ZnMo2O7 (space group P2_1) | hybrid DFT (HSE06) | Δn at 193 nm (HSE06 bands) 0.462 | refractive index n at 193 nm from the HSE06 band structure 2.16